First-principles data

orthorhombic K2Se3(100) with a cubic CdSe(110) overlayer by r²SCAN+rVV10 with HSE06 band edges -> VBM of CdSe relative to K2Se3 0.104 eV, CBM of CdSe relative to K2Se3 0.0105 eV
cubic In2O3(110) with a tetragonal AlInP2(112) [zincblende (110)] overlayer by r²SCAN+rVV10 with HSE06 band edges -> VBM of AlInP2 relative to In2O3 1.53 eV, CBM of AlInP2 relative to In2O3 1.12 eV
tetragonal CdZnTe2(112) [zincblende (110)] with a tetragonal HgCdTe2(112) [zincblende (110)] overlayer, fit 4 by r²SCAN+rVV10 (remark: not checked against measurements) -> VBM of HgCdTe2 relative to CdZnTe2 0.13 eV, CBM of HgCdTe2 relative to CdZnTe2 -0.93 eV
Fm-3m LiF(100) on P-4m2 InGaAs2(112) [zincblende (110)] by r²SCAN+rVV10 with HSE06 band edges -> VBM of LiF relative to InGaAs2 -5.35 eV, CBM of LiF relative to InGaAs2 5.94 eV
SiC(110) (F-43m) with a cubic RbCl(110) overlayer by r²SCAN+rVV10 with HSE06 band edges -> VBM of RbCl relative to SiC -3.17 eV, CBM of RbCl relative to SiC 0.89 eV
rhombohedral BaNiF6(11-20) with a cubic CsHgF3(100) overlayer by r²SCAN+rVV10 with HSE06 band edges -> VBM of CsHgF3 relative to BaNiF6 2.73 eV, CBM of CsHgF3 relative to BaNiF6 1.08 eV
P-3m1 La2O3(01-11) on P21/c TaON(100) by r²SCAN+rVV10 with HSE06 band edges -> VBM of La2O3 relative to TaON -0.41 eV, CBM of La2O3 relative to TaON 1.78 eV
cubic InSb(110) with a hexagonal BN(0001) overlayer by r²SCAN+rVV10 with HSE06 band edges -> VBM of BN relative to InSb -2.26 eV, CBM of BN relative to InSb 3.04 eV
F-43m ZnTe(110) on R-3m RbPrSe2(10-14) by r²SCAN+rVV10 with HSE06 band edges (remark: 4f levels left out) -> VBM of ZnTe relative to RbPrSe2 0.81 eV, CBM of ZnTe relative to RbPrSe2 0.33 eV
P-3m1 MgCl2(0001) on P63/mmc GaS(0001), fit 2 by r²SCAN+rVV10 with HSE06 band edges -> VBM of MgCl2 relative to GaS -2.88 eV, CBM of MgCl2 relative to GaS 1.84 eV
monoclinic La2SiO5(010) with a monoclinic Y2GeO5(20-1) overlayer by r²SCAN+rVV10 with HSE06 band edges -> VBM of Y2GeO5 relative to La2SiO5 -0.251 eV, CBM of Y2GeO5 relative to La2SiO5 -0.631 eV
tetragonal YPO4(100) with a cubic KCl(110) overlayer by r²SCAN+rVV10 with HSE06 band edges -> VBM of KCl relative to YPO4 -0.239 eV, CBM of KCl relative to YPO4 -1.52 eV
I-42d SiO2(001) on Fm-3m TmN(100) by r²SCAN+rVV10 with HSE06 band edges (remark: 4f levels left out) -> VBM of SiO2 relative to TmN -3.45 eV, CBM of SiO2 relative to TmN 3.45 eV
Immm Sr2PdO3(001) on F-43m BP(110) by r²SCAN+rVV10 with HSE06 band edges -> VBM of Sr2PdO3 relative to BP 0.32 eV, CBM of Sr2PdO3 relative to BP 0.40 eV
cubic BeS(110) with a cubic Rb2S(111) overlayer by r²SCAN+rVV10 with HSE06 band edges -> VBM of Rb2S relative to BeS 1.71 eV, CBM of Rb2S relative to BeS 0.591 eV
cubic BaS(100) with an orthorhombic Ba5Sb4(001) overlayer by r²SCAN+rVV10 with HSE06 band edges -> VBM of Ba5Sb4 relative to BaS 2.17 eV, CBM of Ba5Sb4 relative to BaS -0.182 eV